Computed values

With HSE06, we obtain for CrTaTi (space group Imma) a unit cell volume (12 atoms) of 182.0 Å³. Calculations on SnK₂Cl₂I₄ (space group C2/m) with PBE0 yield a unit cell volume (18 atoms) of 706.6 Å³. Calculations on RuVO4 (space group Cmmm) with LDA yield a unit cell volume (12 atoms) of 116.1 Å³. Calculations on In3Al4P6As (space group R3m) with GFN1-xTB (tight binding) yield a unit cell volume (hexagonal axes) of 988.5 Å³ and a number of formula units Z of 3. Calculations on CaSnSe2 (space group R-3m) with PET-OMAD-S (machine-learned potential) yield a unit cell volume (hexagonal axes, 12 atoms) of 315.3 Å³ and a volume per atom of 26.27 Å³. With PBEsol, we obtain for AgAu5In4Sb4 (space group P-1) a unit cell volume of 328.5 Å³ and a number of atoms in the cell of 14. With PBE, we obtain for Nb₄HfC₂N₃ (space group R3̄m) a unit cell volume (hexagonal axes) of 336.3 Å³ and a number of atoms in the cell of 30. Calculations on SnTiSr₂O₆ (space group I4/m) with PBE yield a unit cell volume (20 atoms) of 259.6 Å³.